Simulation summary

Boltzmann equation in the hybrid HSE06 gives orthorhombic V2SrO5 [Pmmn] a fractional contribution of the wave-like channel to κph at T = 300 K (BTE, HSE06 force constants) of 4.14 % and a HSE06 mean relative line width of the phonon modes at 300 K from the Peierls-Boltzmann equation of 1.67 %.
Boltzmann equation in the hybrid HSE06 gives rhombohedral La2OSeF2 [R-3m] a fractional contribution of the wave-like channel to κph at T = 300 K (BTE, HSE06 force constants) of 10.18 %, a κL,max/κL,min at 300 K (HSE06, BTE) of 1.56, a lowest directional lattice thermal conductivity at 300 K from the Boltzmann transport equation with HSE06 of 2.09 W m-1 K-1, a HSE06 mean relative line width of the phonon modes at 300 K from the Peierls-Boltzmann equation of 3.13 % and a κl,avg (HSE06, T = 300 K) of 2.87 W m-1 K-1.
Boltzmann equation in the hybrid HSE06 gives Sr2Hf7O16 [R-3] a fractional contribution of the wave-like channel to κph at T = 300 K (BTE, HSE06 force constants) of 11.37 %, a κL,max/κL,min at 300 K (HSE06, BTE) of 1.18, a lowest directional lattice thermal conductivity at 300 K from the Boltzmann transport equation with HSE06 of 5.35 W m-1 K-1, a mean relative phonon linewidth at 300 K (HSE06) of 2.4 % and a mean phonon thermal conductivity at 300 K from Boltzmann transport with the HSE06 hybrid functional of 5.66 W m-1 K-1.
Boltzmann equation in the hybrid HSE06 gives tetragonal Al2Ca3O6 [I4/mmm] a fractional contribution of the wave-like channel to κph at T = 300 K (BTE, HSE06 force constants) of 12.33 %, a κL,max/κL,min at 300 K (HSE06, BTE) of 1.83, a lowest directional lattice thermal conductivity at 300 K from the Boltzmann transport equation with HSE06 of 4.30 W m-1 K-1, a mean relative phonon linewidth at 300 K (HSE06) of 2.8 % and a mean phonon thermal conductivity at 300 K from Boltzmann transport with the HSE06 hybrid functional of 6.69 W m-1 K-1.
Boltzmann equation in the hybrid HSE06 predicts that CrGeSbO6 [P42nm] has a fractional contribution of the wave-like channel to κph at T = 300 K (BTE, HSE06 force constants) of 1.01 % and a mean relative phonon linewidth at 300 K (HSE06) of 0.7 %.